First-principles data

Calculations on CaB2C6 (Fmm2) with DFT (r2SCAN) yield a mean electron effective mass of 0.33 electron masses.
Calculations on Ag2ReF6 (P-3m1) with AM05 yield a mean electron effective mass of 0.51 electron masses.
With AM05, we obtain for Cs2NaInBr4 (P2/m) a mean electron effective mass of 0.61 electron masses.
With DFT (r2SCAN), we obtain for AgBF4 (Pnma) a mean electron effective mass of 0.63 electron masses.
With r2SCAN+rVV10, we obtain for CsKPdBr4 (Pmmm) a mean electron effective mass of 0.98 electron masses.
Calculations on Mn3O2F4 (P4_2/mnm) with r2SCAN+U yield a mean electron effective mass of 6.30 electron masses.
Calculations on CAtN (R3m) with TASK (remark: doubtful) yield a mean electron effective mass of 0.80 electron masses.
With DFT (r2SCAN), we obtain for Ba5PuN4F2 (Amm2) a mean electron effective mass of 0.56 electron masses.
Calculations on Ag2MnF8 (P-3m1) with r2SCAN+U yield a mean electron effective mass of 1.10 electron masses.
Calculations on ScInAl2N4 (R-3m) with DFT (r2SCAN) yield a mean electron effective mass of 0.53 electron masses.
With DFT-PBEsol, we obtain for ZrHfO4 (Pmmm) a mean electron effective mass of 0.75 electron masses.
With r2SCAN+U, we obtain for V5O12 (C2) a mean electron effective mass of 15.00 electron masses.
Calculations on BaSrTcO4 (I4mm) with DFT (r2SCAN) yield a mean electron effective mass of 1.40 electron masses.
Calculations on Ba2CaIn2As4 (C2/m) with r2SCAN+rVV10 yield a mean electron effective mass of 0.28 electron masses.
With DFT (r2SCAN), we obtain for LiY2PtO6 (P21/c) a mean electron effective mass of 3.50 electron masses.
With r2SCAN+U, we obtain for PbCo2SbO6 (R3) a mean electron effective mass of 7.70 electron masses.
With DFT-PBEsol, we obtain for MoSnO4 (P213) a mean electron effective mass of 4.18 electron masses.
Calculations on Ag2PdCl2F2 (Cmce) with DFT (r2SCAN) yield a mean electron effective mass of 2.10 electron masses.
With DFT-PBEsol, we obtain for CuAg3Cd2Si2Te8 (C2) (remark: doubtful: the gap is so narrow that the bands may be inverted) a mean electron effective mass of 0.04 electron masses.
Calculations on Ag2ZnPdF6 (P2_1/c) with DFT (r2SCAN) yield a mean electron effective mass of 5.20 electron masses.
Calculations on HgBrF5 (C2/c) with r2SCAN+rVV10 yield a mean electron effective mass of 1.30 electron masses.
Calculations on SnSi2O6 (C222) (+1.2% biaxial strain in the (001) plane) with rev-vdW-DF2 yield a mean electron effective mass of 0.59 electron masses.
With HLE17, we obtain for orthorhombic LaTaO4 a mean electron effective mass of 5.64 electron masses.
With DFT-PBEsol, we obtain for Zn4S2SeTe (Pm) (-1.6% biaxial strain in the (001) plane) a mean electron effective mass of 0.15 electron masses.
Calculations on Rb2HoYS4 (P2/m) with r2SCAN+rVV10 yield a mean electron effective mass of 0.56 electron masses.
Calculations on α′H-Ca2SiO4 with DFT (r2SCAN) yield a mean electron effective mass of 0.46 electron masses.
With r2SCAN+rVV10, we obtain for C18H15BrO3 (P21) a mean electron effective mass of 7.20 electron masses.
Calculations on TlMgSbS3 (P2_1/m) with r2SCAN+rVV10 yield a mean electron effective mass of 0.50 electron masses.
With r2SCAN+rVV10, we obtain for K2SeBr4 (I4/mmm) a mean electron effective mass of 0.62 electron masses.
Calculations on Zn3Se2Te (P3m1) with optPBE-vdW yield a mean electron effective mass of 0.07 electron masses.
With r2SCAN+rVV10, we obtain for C16H16ClNO2 (P-1) a mean electron effective mass of 14.00 electron masses.
Calculations on C20H18N2O2S2 (P-1) with r2SCAN+rVV10 yield a mean electron effective mass of 7.30 electron masses.